Simulation summary

crystal, space group, system, theory, result, experiment
MnNi3H2, "P4/mmm, tetragonal", -, r2SCAN, calculated density 7.84 g cm⁻³; cohesion energy 3.75 eV/atom; density of states at the Fermi energy 0.278 per eV per atom, -
Gd3Ni2, "Cmcm, orthorhombic", -, PBE, calculated density 8.03 g cm⁻³; energy relative to competing phases 86 meV atom⁻¹; cohesion energy 4.36 eV/atom; density of states at the Fermi energy 0.93 per eV per atom, -
Mg4Ag3Au, "Im-3m, cubic", -, PBEsol, calculated density 7.317 g cm⁻³; ⟨d_NN⟩ 2.834 Å; cell parameter a 6.545 Å; average distance from Ag to its 8 nearest neighbors 2.834 Å; average distance from Au to its 8 nearest neighbors 2.834 Å, -
Cs2NiFeO4, "P2221, orthorhombic", -, r2SCAN+U, calculated density 5.10 g cm⁻³; energy relative to competing phases 35 meV atom⁻¹, -
Nd2Ti2O7, P-1, no spin, r2SCAN, calculated density 6.04 g cm⁻³, Nd2Ti2O7 (P21/m): density 5850 kg/m³
TbBi2O4Br, "P4/mmm, tetragonal", -, r2SCAN+rVV10, calculated density 8.69 g cm⁻³; energy relative to competing phases -87 meV atom⁻¹, -
SrAl2Si2, "P-3m1, trigonal", -, r2SCAN, calculated density 2.90 g cm⁻³; energy relative to competing phases -78 meV atom⁻¹; cohesion energy 4.02 eV/atom; density of states at the Fermi energy 0.08 per eV per atom, -
Y2Co2Ga, "Immm, orthorhombic", no spin, r2SCAN, calculated density 6.70 g cm⁻³; cohesion energy 4.37 eV/atom; density of states at the Fermi energy 0.897 per eV per atom, -
BaPoO3, R-3, -, r2SCAN, calculated density 6.70 g cm⁻³; cohesion energy 4.47 eV/atom, -
TlAlO2, "Fd-3m, cubic", -, r2SCAN, calculated density 6.84 g cm⁻³; energy relative to competing phases 57 meV atom⁻¹; cohesion energy 5.11 eV/atom, -
NaCN2H (sodium hydrogen cyanamide), "Pbcm, orthorhombic", -, r2SCAN, calculated density 1.84 g cm⁻³; energy relative to competing phases 41 meV atom⁻¹; cohesion energy 4.47 eV/atom, -
Li2CuAs, "P63/mmc, hexagonal", -, r2SCAN+rVV10, calculated density 4.33 g cm⁻³; energy relative to competing phases -7 meV atom⁻¹; cohesion energy 3.18 eV/atom; density of states at the Fermi energy 0.08 per eV per atom, -
WNCl3, P42nm, -, r2SCAN+U+rVV10, calculated density 4.50 g cm⁻³; energy relative to competing phases 229 meV atom⁻¹, -
Sr2Y5As5, "I4/mmm, tetragonal", -, r2SCAN+rVV10, calculated density 4.68 g cm⁻³; energy relative to competing phases 25 meV atom⁻¹; cohesion energy 4.91 eV/atom; density of states at the Fermi energy 0.22 per eV per atom, -
CsLuCl4, I41/a, -, PBE, calculated density 3.19 g cm⁻³; energy relative to competing phases 78 meV atom⁻¹; cohesion energy 3.94 eV/atom, -
Lu2WO3F6, "P3c1, trigonal", -, r2SCAN, calculated density 5.62 g cm⁻³; energy relative to competing phases 81 meV atom⁻¹; cohesion energy 6.15 eV/atom, -
BaPdF6, R-3m, -, r2SCAN, calculated density 5.13 g cm⁻³; energy relative to competing phases -194 meV atom⁻¹; cohesion energy 4.04 eV/atom, -
NaPd3, "Pm-3m, cubic", -, PBE, calculated density 8.78 g cm⁻³; energy relative to competing phases 126 meV atom⁻¹; cohesion energy 3.06 eV/atom; density of states at the Fermi energy 1.25 per eV per atom, -
MgCr2O7 (magnesium dichromate), "Pm, monoclinic", -, PBE, calculated density 1.35 g cm⁻³; cohesion energy 5.09 eV/atom, -
VPtSe4, P2/m, -, PBE+D3(BJ), calculated density 7.760 g cm⁻³; ⟨d_NN⟩ 2.506 Å; cell parameter a 5.351 Å; b-axis lattice constant 3.571 Å; c-axis lattice parameter 6.292 Å; angle β between the conventional lattice vectors a and c 90.25 deg, -
LuAuOSe, "Cmme, orthorhombic", -, vdW-DF-cx, calculated density 10.88 g cm⁻³; energy relative to competing phases 93 meV atom⁻¹, -
BaLaCoO4, "P21, monoclinic", -, r2SCAN+U, calculated density 6.47 g cm⁻³, -
Ni3Hg2S2, "R-3m, rhombohedral", -, r2SCAN, calculated density 9.17 g cm⁻³; energy relative to competing phases 18 meV atom⁻¹; cohesion energy 3.26 eV/atom; density of states at the Fermi energy 0.43 per eV per atom, -
Lu2NiGe3, P6/mmm, -, r2SCAN, calculated density 9.34 g cm⁻³; energy relative to competing phases 38 meV atom⁻¹; cohesion energy 4.85 eV/atom; density of states at the Fermi energy 0.31 per eV per atom, -